First-principles data

Calculations on CaTl4O3 (space group C2/m) with DFT (r2SCAN) yield a net moment per formula unit of 0.00 μB.
With DFT (r2SCAN), we obtain for NiFeSc2O6 (space group P2_1/c) a net moment per formula unit of 0.00 μB.
With DFT (r2SCAN), we obtain for Sn2RhRu3Fe2 (space group Pn-3m) a net moment per formula unit of 9.2 μB.
Calculations on Nb3CrC4 (space group Pm-3m) with DFT-PBEsol (remark: another spin order may be lower) yield a net moment per formula unit of 2.05 μB.
With DFT (r2SCAN), we obtain for CdMgAs4 (space group Pc) a net moment per formula unit of 0.00 μB.
Calculations on Co2ErGe2 (space group I4/mmm) with HSE12s (remark: another spin order may be lower) yield a net moment per formula unit of 2.98 μB.
With DFT (r2SCAN), we obtain for AlFeTa (space group Amm2) a net moment per formula unit of 1.0 μB.
With DFT (r2SCAN), we obtain for HfVAs (space group Pnma) (remark: the magnetic order is undecided) a net moment per formula unit of 0.00 μB.
With DFT (r2SCAN), we obtain for Sc6In2B (space group Fm-3m) a net moment per formula unit of 0.00 μB.
With DFT (r2SCAN), we obtain for AlSr4Ba2SiO9F (space group I-4) a net moment per formula unit of 0.00 μB.
Calculations on Co5Li3O8 (space group C2/m) with r2SCAN+U yield a net moment per formula unit of 2.00 μB.
Calculations on MnMgP (space group P4/nmm) with WC (remark: other calculations of this phase find no net moment) yield a net moment per formula unit of 2.11 μB.